DFT results

Within SG4, TiMo5Sb2 (P-4m2) is found to have a volume of the unit cell (8 atoms) of 129.6 Å³.